{"compound": "TiHf4N5", "space_group": "#139", "method": "DFT (LDA)", "unit-cell volume [Å³]": 216.1, "number of formula units Z": 2}
{"compound": "ScF3", "space_group": "Pm-3m", "method": "DFT (r2SCAN)", "unit-cell volume (Z = 1) [Å³]": 65.47}